First-principles data

At the r²SCAN+rVV10 level, the tin oxide Sn3O5 (P21/c, No. 14) shows a formation energy of -1.81 eV per atom. At the DFT-r2SCAN level, the lanthanum manganese boride LaMnB (P4/nmm, No. 129) shows a formation energy of -0.24 eV per atom. According to DFT-r2SCAN, intermetallic LaPd4GaAl2 (R-3m, No. 166) has a formation energy of -0.81 eV per atom. At the DFT-r2SCAN level, intermetallic ScCd15 (P4/mmm, No. 123) shows a formation energy of -0.03 eV per atom. At the DFT-r2SCAN level, intermetallic HfMnGa (Amm2, No. 38) shows a formation energy of -0.39 eV per atom. At the r²SCAN+rVV10 level, NbRe2S2Se4 (P3m1, No. 156) (remark: doubtful: it includes the strain energy of another functional's geometry) shows a formation energy of -0.52 eV per atom. According to DFT-r2SCAN, TlTh2(PO4)3 (C2/c, No. 15) has a formation energy of -3.01 eV per atom. According to r²SCAN+rVV10, the sodium zinc arsenide NaZnAs (P4/nmm, No. 129) has a formation energy of -0.53 eV per atom.